DFT results

Calculations on (ZrO2)0.693(Al2O3)0.307 glass with r2SCAN+rVV10 (remark: a learned potential made the glass) yield a minimum thermal conductivity at 300 K (Cahill-Pohl model) of 1.2 W m-1 K-1, a Cahill–Pohl κ_min(T → ∞) of 1.5 W m-1 K-1, a speed of sound (longitudinal) of 6.79 km/s and a vT of 3.53 km/s.
With r2SCAN+rVV10, we obtain for (Al2O3)0.336(Y2O3)0.264(HfO2)0.4 glass (remark: a learned potential made the glass) a minimum thermal conductivity at 300 K (Cahill-Pohl model) of 1.0 W m-1 K-1, a Cahill–Pohl κ_min(T → ∞) of 1.2 W m-1 K-1, a speed of sound (longitudinal) of 5.50 km/s and a vT of 2.95 km/s.
With r2SCAN+rVV10, we obtain for (Ta2O5)0.83(Bi2O3)0.17 glass (remark: a learned potential made the glass) a minimum thermal conductivity at 300 K (Cahill-Pohl model) of 0.68 W m-1 K-1, a Cahill–Pohl κ_min(T → ∞) of 0.72 W m-1 K-1, a speed of sound (longitudinal) of 3.56 km/s and a vT of 2.03 km/s.
Calculations on Si55H45 glass (density 2.042 g/cm³) with r2SCAN+rVV10 (remark: a learned potential made the glass) yield a minimum thermal conductivity at 300 K (Cahill-Pohl model) of 1.2 W m-1 K-1, a Cahill–Pohl κ_min(T → ∞) of 1.4 W m-1 K-1, a speed of sound (longitudinal) of 6.77 km/s and a vT of 3.70 km/s.
With r2SCAN+rVV10, we obtain for (Al2O3)0.336(Na2O)0.227(SiO2)0.438 glass (remark: a learned potential made the glass) a minimum thermal conductivity at 300 K (Cahill-Pohl model) of 1.1 W m-1 K-1, a Cahill–Pohl κ_min(T → ∞) of 1.3 W m-1 K-1, a speed of sound (longitudinal) of 5.89 km/s and a vT of 3.45 km/s.
Calculations on Ge10Se90 glass (at.%) with r2SCAN+rVV10 (remark: a learned potential made the glass; its conductivities tend to be high) yield a minimum thermal conductivity at 300 K (Cahill-Pohl model) of 0.23 W m-1 K-1, a Cahill–Pohl κ_min(T → ∞) of 0.23 W m-1 K-1, a speed of sound (longitudinal) of 1.98 km/s and a vT of 1.05 km/s.
Calculations on (Ta2O5)0.351(TiO2)0.284(GeO2)0.27(HfO2)0.095 glass with r2SCAN+rVV10 (remark: a learned potential made the glass) yield a minimum thermal conductivity at 300 K (Cahill-Pohl model) of 0.81 W m-1 K-1, a Cahill–Pohl κ_min(T → ∞) of 0.88 W m-1 K-1, a speed of sound (longitudinal) of 4.30 km/s and a vT of 2.33 km/s.
With r2SCAN+rVV10, we obtain for (TiO2)0.604(HfO2)0.297(Al2O3)0.099 glass (remark: a learned potential made the glass) a minimum thermal conductivity at 300 K (Cahill-Pohl model) of 1.1 W m-1 K-1, a Cahill–Pohl κ_min(T → ∞) of 1.3 W m-1 K-1, a speed of sound (longitudinal) of 5.74 km/s and a vT of 3.09 km/s.
With r2SCAN+rVV10, we obtain for amorphous Ge22As14Se53Te11 (remark: a learned potential made the glass; its conductivities tend to be high) a minimum thermal conductivity at 300 K (Cahill-Pohl model) of 0.26 W m-1 K-1, a Cahill–Pohl κ_min(T → ∞) of 0.26 W m-1 K-1, a speed of sound (longitudinal) of 2.19 km/s and a vT of 1.21 km/s.
With r2SCAN+rVV10, we obtain for amorphous Ge37Te56Se7 (remark: a learned potential made the glass; its conductivities tend to be high) a minimum thermal conductivity at 300 K (Cahill-Pohl model) of 0.27 W m-1 K-1, a Cahill–Pohl κ_min(T → ∞) of 0.28 W m-1 K-1, a speed of sound (longitudinal) of 2.40 km/s and a vT of 1.33 km/s.
Calculations on (SiO2)0.89(MgO)0.11 glass with r2SCAN+rVV10 (remark: a learned potential made the glass) yield a minimum thermal conductivity at 300 K (Cahill-Pohl model) of 1.1 W m-1 K-1, a Cahill–Pohl κ_min(T → ∞) of 1.2 W m-1 K-1, a speed of sound (longitudinal) of 5.92 km/s and a vT of 3.58 km/s.
With r2SCAN+rVV10, we obtain for Hf0.67Zr0.33O1.607N0.262 glass (remark: a learned potential made the glass) a minimum thermal conductivity at 300 K (Cahill-Pohl model) of 0.97 W m-1 K-1, a Cahill–Pohl κ_min(T → ∞) of 1.1 W m-1 K-1, a speed of sound (longitudinal) of 5.13 km/s and a vT of 2.69 km/s.
With r2SCAN+rVV10, we obtain for In2O3–Ga2O3 glass (81 mol% In2O3, 19 mol% Ga2O3) (remark: a learned potential made the glass) a minimum thermal conductivity at 300 K (Cahill-Pohl model) of 0.90 W m-1 K-1, a Cahill–Pohl κ_min(T → ∞) of 1.0 W m-1 K-1, a speed of sound (longitudinal) of 4.95 km/s and a vT of 2.47 km/s.
Calculations on (Ta2O5)0.426(Ga2O3)0.213(ZnO)0.361 glass with r2SCAN+rVV10 (remark: a learned potential made the glass) yield a minimum thermal conductivity at 300 K (Cahill-Pohl model) of 0.84 W m-1 K-1, a Cahill–Pohl κ_min(T → ∞) of 0.92 W m-1 K-1, a speed of sound (longitudinal) of 4.43 km/s and a vT of 2.37 km/s.
Calculations on (ZrO2)0.44(GeO2)0.37(HfO2)0.19 glass with r2SCAN+rVV10 (remark: a learned potential made the glass) yield a minimum thermal conductivity at 300 K (Cahill-Pohl model) of 0.93 W m-1 K-1, a Cahill–Pohl κ_min(T → ∞) of 1.0 W m-1 K-1, a speed of sound (longitudinal) of 5.07 km/s and a vT of 2.61 km/s.
Calculations on (SiO2)0.614(CaO)0.169(TiO2)0.159(B2O3)0.058 glass with r2SCAN+rVV10 (remark: a learned potential made the glass; the cells have voids) yield a minimum thermal conductivity at 300 K (Cahill-Pohl model) of 0.97 W m-1 K-1, a Cahill–Pohl κ_min(T → ∞) of 1.1 W m-1 K-1, a speed of sound (longitudinal) of 5.49 km/s and a vT of 3.03 km/s.
Calculations on (HfO2)0.63(ZrO2)0.37 glass with r2SCAN+rVV10 (remark: a learned potential made the glass) yield a minimum thermal conductivity at 300 K (Cahill-Pohl model) of 0.98 W m-1 K-1, a Cahill–Pohl κ_min(T → ∞) of 1.1 W m-1 K-1, a speed of sound (longitudinal) of 5.24 km/s and a vT of 2.70 km/s.
Calculations on Ge18S82 glass (at.%) with r2SCAN+rVV10 (remark: a learned potential made the glass; its conductivities tend to be high) yield a minimum thermal conductivity at 300 K (Cahill-Pohl model) of 0.31 W m-1 K-1, a Cahill–Pohl κ_min(T → ∞) of 0.31 W m-1 K-1, a speed of sound (longitudinal) of 2.45 km/s and a vT of 1.34 km/s.
With r2SCAN+rVV10, we obtain for amorphous Ge35Sb14Se29Te22 (remark: a learned potential made the glass; its conductivities tend to be high) a minimum thermal conductivity at 300 K (Cahill-Pohl model) of 0.32 W m-1 K-1, a Cahill–Pohl κ_min(T → ∞) of 0.32 W m-1 K-1, a speed of sound (longitudinal) of 2.61 km/s and a vT of 1.44 km/s.
With r2SCAN+rVV10, we obtain for Ge36Si17Sb16Te31 glass (at.%) (remark: a learned potential made the glass; its conductivities tend to be high) a minimum thermal conductivity at 300 K (Cahill-Pohl model) of 0.37 W m-1 K-1, a Cahill–Pohl κ_min(T → ∞) of 0.38 W m-1 K-1, a speed of sound (longitudinal) of 3.06 km/s and a vT of 1.75 km/s.